At the r2SCAN+rVV10 level, amorphous In58Ge23Mg19 oxide (remark: a learned potential made the glass) shows an electronic dielectric constant of 3.90 and a static dielectric constant of 14.2.
According to DFT-HSE06, half-Heusler LiZnSb has a calculated least direct gap of 1.57 eV, a calculated band gap with spin-orbit coupling of 1.16 eV and a calculated least direct gap with spin-orbit coupling of 1.33 eV.